Calculated properties

Crystal, Symmetry, Method, Result
LuTaO4, P2/c, PBE, cell volume (12 atoms) 149.0 Å³
MgZnH3F, Amm2, r2SCAN, cell volume 118.2 Å³; number of formula units Z 2
In2AsP, P4/mmm, r2SCAN, cell volume 87.71 Å³; number of formula units Z 1
SiSn, Pmma, WC, cell volume 108.6 Å³; number of formula units Z 2
orthorhombic AgAlO2, -, PET-OMat-S (machine-learned potential), cell volume 210.6 Å³; number of formula units Z 4
Sc2Rh3Ge, R-3m, r2SCAN, cell volume (hexagonal axes) 291.1 Å³; number of atoms in the cell 18
K2MgBeF6, Fm-3m, r2SCAN, cell volume 446.0 Å³; number of formula units Z 4
Ag3PSe4, Pmn21, PET-OMat-S+D3(BJ) (machine-learned potential), cell volume (16 atoms) 377.4 Å³; volume per atom 23.59 Å³
NaCaCd2, Fm-3m, PBE, cell volume 443.2 Å³; number of atoms in the cell 16
La4Zn4Ge2InSn, Imm2, MACE-MPA-0 (machine-learned potential), cell volume 600.5 Å³; number of atoms in the cell 24
Ba2CuAu, Pmc21, r2SCAN, cell volume (8 atoms) 262.9 Å³; volume per atom 32.86 Å³
K3AlF6, I4/mmm, HSE06, cell volume 344.5 Å³; number of formula units Z 2; volume per atom 17.23 Å³
Pt2Pd5, C2/m, SevenNet-l3i5 (machine-learned potential), cell volume 216.6 Å³; number of formula units Z 2; volume per atom 15.47 Å³
RuIr3, P63/mmc, r²SCAN+SOC, cell volume 112.5 Å³; number of atoms in the cell 8
CaPbHf2O6, P4/mmm, SevenNet-0 (machine-learned potential), cell volume (Z = 1) 140.5 Å³
Si2CGe, P3m1, LDA, cell volume (Z = 1) 58.49 Å³; volume per atom 14.62 Å³
LaHBr2, R3m, rVV10, "cell volume (hexagonal axes, Z = 3) 308.3 Å³"
GeSi4, C2/m, r2SCAN, cell volume 412.2 Å³; number of formula units Z 4; volume per atom 20.61 Å³
WC-type NbN, -, PW91, cell volume (Z = 1) 21.73 Å³
Fe2CoNi2, R-3m, PET-OMat-S (machine-learned potential), cell volume (hexagonal axes) 167.1 Å³; number of atoms in the cell 15
SnGe7Si4, Cm, MACE-MPA-0 (machine-learned potential), cell volume 559.0 Å³; number of atoms in the cell 24; volume per atom 23.29 Å³
Co2Ni2GaSb, P-6m2, MACE-MPA-0 (machine-learned potential), cell volume 76.89 Å³; number of formula units Z 1
hexagonal GaN, -, Tersoff (force field), cell volume 45.52 Å³; number of atoms in the cell 4
GeSiH2Cl6, P3, r²SCAN+rVV10, cell volume (10 atoms) 251.1 Å³; volume per atom 25.11 Å³
GeBiGaSe4, I-4m2, PBE, cell volume 356.5 Å³; number of formula units Z 2; volume per atom 25.47 Å³
Li2B4O7, C2, PBE, cell volume (Z = 2) 192.9 Å³
Li2(BF4)F, I41/amd, r2SCAN, cell volume (32 atoms) 316.5 Å³; volume per atom 9.890 Å³
Y3Co2In3, C2/m, r2SCAN, cell volume (Z = 2) 364.3 Å³
KAuSi2, P4/mmm, optPBE-vdW, cell volume (Z = 1) 166.0 Å³
Rb2LiZrOF5, I4mm, SevenNet-l3i5 (machine-learned potential), cell volume 326.8 Å³; number of atoms in the cell 20
ScAlN2, P3m1, PBE, cell volume 50.20 Å³; number of formula units Z 1
LiBr, P63/mmc, PBE+D3(BJ), cell volume (4 atoms) 79.04 Å³